zinc nickel oxide ZnNi2O4 in I41/a, tetragonal, temperature: 300
functional: r²SCAN+U
four-phonon contribution to the total scattering rate of heat-carrying phonons at 300 K (BTE, r2SCAN+U): 2.8 %
MFP above which phonons contribute half of κL at 300 K from the Boltzmann transport equation with r²SCAN+U: 101.7 nm

B2FeO6Sc in R-3, rhombohedral, temperature: 300, grain: 20
functional: r²SCAN+U
four-phonon contribution to the total scattering rate of heat-carrying phonons at 300 K (BTE, r2SCAN+U): 4.0 %
MFP above which phonons contribute half of κL at 300 K from the Boltzmann transport equation with r²SCAN+U: 34.9 nm

thallium titanium oxide Tl2TiO3 in Pnma, orthorhombic
functional: r²SCAN+U
four-phonon contribution to the total scattering rate of heat-carrying phonons at 300 K (BTE, r2SCAN+U): 18.2 %